{"formula": "monoclinic Fe3BaTl2F12", "sg": "C2/m, monoclinic", "xc": "r2SCAN+U shifted to the HSE06 gap", "computed absorption onset relative to the band gap [eV]": 0.00, "direct absorption edge (α = 10 μm⁻¹) [eV]": 1.24, "direct-transition absorption coefficient α(589 nm) [per μm]": 0.00}